First-principles data

In₃P₂As (Imm2) was studied in LDA, where its unit cell volume (Z = 2) equals 305.6 Å³.
NaLaI₄ (P2/m) was studied in r2SCAN+rVV10, where its unit cell volume equals 251.6 Å³ and its number of formula units Z equals 1.
Within r2SCAN+D4, CH₂NCl₅ (P2₁/m) is found to have a unit cell volume of 354.6 Å³ and a number of atoms in the cell of 18.
Within r2SCAN, LaTlSeTe (P-6m2) is found to have a unit cell volume (8 atoms) of 282.3 Å³.
NaNiSn₃ (Pm3̄m) was studied in r2SCAN, where its unit cell volume (5 atoms) equals 126.2 Å³.
MgIrCuAl (F4̄3m) was studied in PBEsol, where its unit cell volume equals 221.3 Å³ and its number of atoms in the cell equals 16.
Within MS1, AgAu₂Cu₅ (Cmmm) is found to have a unit cell volume (Z = 2) of 214.2 Å³ and a volume per atom of 13.39 Å³.
Within PBE, MgCdZn2Te4 (Cm) is found to have a unit cell volume of 517.3 Å³ and a number of formula units Z of 2.
Within r2SCAN, Ca₄GaSnN₂ (Amm2) is found to have a unit cell volume of 334.6 Å³, a number of atoms in the cell of 16 and a volume per atom of 20.91 Å³.
InGa₂AlPN₃ (Pm) was studied in MACE-MPA-0 (machine-learned potential), where its unit cell volume (8 atoms) equals 115.6 Å³.
InGaSSe₂ (R3m) was studied in r2SCAN+D3(BJ), where its unit cell volume (hexagonal axes, Z = 3) equals 366.1 Å³.
ScNi₄Rh (F4̄3m) was studied in PBEsol, where its unit cell volume equals 294.2 Å³ and its number of formula units Z equals 4.
Within r2SCAN, LaRh₂Ga (P6₃/mmc) is found to have a unit cell volume (Z = 2) of 155.7 Å³.
BaZnO₂ (Cmcm) was studied in r2SCAN, where its unit cell volume equals 247.8 Å³ and its number of atoms in the cell equals 16.
Within r2SCAN+rVV10, Mg2GeSiP4 (I-4) is found to have a unit cell volume (16 atoms) of 340.8 Å³ and a volume per atom of 21.30 Å³.
Na2WO4 (Cmcm) was studied in r2SCAN, where its unit cell volume equals 419.6 Å³ and its number of atoms in the cell equals 28.
Within r2SCAN, BaHfWO₆ (P312) is found to have a unit cell volume of 142.2 Å³ and a number of atoms in the cell of 9.
CsTl(SeO₄)₂ (R3̄) was studied in r2SCAN, where its unit cell volume (hexagonal axes, Z = 3) equals 635.8 Å³.
argyrodite-type Ag₇AsS₆ was studied in SCAN, where its unit cell volume (Z = 4) equals 1150 Å³ and its volume per atom equals 20.54 Å³.
Within r2SCAN, Ba₂CaRuSb₃ (P2₁/m) is found to have a unit cell volume (Z = 6) of 1440 Å³.
BiGaSe3 (R3m) was studied in rVV10, where its unit cell volume (hexagonal axes, Z = 3) equals 395.0 Å³.
Within r2SCAN, Rh₄GaGe₃ (R3) is found to have a unit cell volume (hexagonal axes) of 343.2 Å³ and a number of formula units Z of 3.
LuC₂ (C2/c) was studied in HSE12s, where its unit cell volume (Z = 4) equals 156.9 Å³ and its volume per atom equals 13.07 Å³.
Within PBEsol, Fr₃KBr₂Cl₂ (Cmmm) is found to have a unit cell volume of 689.4 Å³ and a number of formula units Z of 2.